DFT results

HgNbS₂ (mercury niobium sulfide) in P6₃/mmc, no. 194
functional: r2SCAN+rVV10
conventional cell volume: 166.8 Å³
number of formula units Z: 2

CoAlF₆ (cobalt aluminum fluoride) in P1̄, no. 2
functional: r2SCAN+U
cell volume V: 89.60 Å³
number of atoms in the cell: 8

intermetallic TiAgAl₂ in P4mm, no. 99
functional: r2SCAN
cell volume V: 65.01 Å³
number of atoms in the cell: 4

SnO (tin oxide) in Fm3̄m, no. 225
functional: PET-OMat-S (machine-learned potential)
cell volume V (Z = 4): 134.2 Å³
volume per atom: 16.77 Å³

intermetallic LaY₂Ni₂ in C2/c, no. 15
functional: r2SCAN
volume of the unit cell (Z = 4): 481.4 Å³

Ba3Ag3InTe6 in Cmc21
functional: r2SCAN+rVV10
unit cell volume (Z = 4): 1712 Å³
volume per atom: 32.93 Å³

Pd₂P₄SO₁₁ in P2, no. 3
functional: r2SCANh
unit cell volume: 262.2 Å³
number of formula units Z: 1

LuSe₃ (lutetium selenide) in Cmcm, no. 63
functional: r2SCAN+rVV10
conventional cell volume (Z = 4): 399.7 Å³

Mo in Cccm, no. 66
functional: r2SCAN
cell volume V (12 atoms): 192.3 Å³
volume per atom: 16.03 Å³

AcSBr in Pbca, no. 61
functional: r2SCAN+rVV10
volume of the conventional unit cell (24 atoms): 771.1 Å³

Li₈SnSiO₈ in Amm2, no. 38
functional: PBEsol
conventional cell volume: 351.1 Å³
number of formula units Z: 2
volume per atom: 9.753 Å³

intermetallic AuAl in P4/nmm, no. 129
functional: PBEsol
unit-cell volume: 65.95 Å³
number of formula units Z: 2

Al in P-62m
functional: r2SCAN
cell volume: 146.2 Å³
number of atoms in the cell: 9
volume per atom: 16.24 Å³

CaY₂Si₆ (calcium yttrium silicide) in P6/mmm, no. 191
functional: r2SCAN
cell volume (Z = 1): 174.7 Å³
volume per atom: 19.41 Å³

In₃GaO₆ (indium gallium oxide) in R3, no. 146
functional: MACE-MPA-0+D3(BJ) (machine-learned potential)
cell volume V (hexagonal axes): 363.4 Å³
number of formula units Z: 3
volume per atom: 12.11 Å³

ordered Na₀.₅Li₁.₅ZnGeSe₄ in P1, no. 1
functional: r2SCAN
cell volume (16 atoms): 390.4 Å³